Simulation summary

Within DFT (r2SCAN), Li<sub>3</sub>PS<sub>4</sub> (Pmn2<sub>1</sub>) is found to have a max. EO coefficient r<sub>ij</sub> of 0.93 pm/V, a (n³r)_max of 7.06 pm/V and a largest n³r divided by the dielectric constant along the field of 1.19 pm/V. GeTi<sub>3</sub>O<sub>8</sub> (P2/m) was studied in DFT (PBEsol), where its mean high-frequency relative permittivity equals 6.893 and its n<sub>avg</sub> (long-wavelength limit, mean over directions) equals 2.625. Within DFT (r2SCAN), HfRu<sub>4</sub>Ga<sub>3</sub> (Pmmm) is found to have a cell volume per atom of 14.3 Å^3/atom. The (001) surface of CaLa3Ga4 (Pmmn) (another cut) was studied in r²SCAN+rVV10, where its WF equals 2.56 eV. Within r²SCAN with HSE06 band edges, the S vacancy (V<sub>S</sub>) in marrite (AgPbAsS<sub>3</sub>) (Wyckoff 4e, x = 0.28, y = 0.05, z = 0.16) (remark: further charges may be stable) is found to have a Franck–Condon shift for electron capture at charge +2 of 0.49 eV, an average phonon energy for electron capture in charge state +2 of 17 meV and a lower bound to the Huang-Rhys S factor for electron capture at a centre in charge state +2 of 28.1. Zr3Rh2Cu (Cmmm) was studied in DFT (r2SCAN), where its cell volume per atom equals 17.5 Å^3/atom. Within DFT (r2SCAN), Ca2RhAu3Ga4 (P-4m2) is found to have an intensity reflection coefficient at 450 nm of 54 %, an intensity reflection coefficient at 550 nm of 66 %, an intensity reflection coefficient at 633 nm of 68 % and an intensity reflection coefficient at 650 nm of 68 %. Within DFT (r2SCAN), ScMnB<sub>4</sub> (Pbam) is found to have a 44 component of the elastic stiffness tensor in Voigt notation of 192 GPa, a 55 component of the elastic stiffness tensor in Voigt notation of 193 GPa and a 66 component of the elastic stiffness tensor in Voigt notation of 254 GPa. D023 Cu<sub>3</sub>Zn was studied in DFT (r2SCAN), where its V<sub>zz</sub> at the Zn nucleus equals 0.01 ×10²¹ V/m². CaScMg<sub>2</sub>Pd<sub>4</sub> (R-3m) was studied in DFT (r2SCAN), where its unscreened intraband plasma energy equals 5.76 eV, its lowest principal unscreened plasma frequency equals 5.22 eV, its lowest plasmon energy ħω_pl equals 10.82 eV, its negative of the ratio of the real to the imaginary part of the permittivity at 633 nm equals 0.73, its solar-weighted absorptance of an optically thick sample equals 29 % and its visible light transmission (VLT) through a 10 nm film equals 43 %. Si on Al's site next to Zn on Al's site in wurtzite AlN (P63mc) was studied in hybrid DFT (HSE06) (remark: at or just beyond a band edge in HSE06), where its ε(0/-2) − E<sub>v</sub> equals 5.95 eV and its E<sub>c</sub> − ε(0/-2) equals -0.35 eV. DyRuB2 (Pnma) was studied in DFT (r2SCAN), where its ρλ figure of merit along the worst transport axis equals 22.7 ×10⁻¹⁶ Ω m².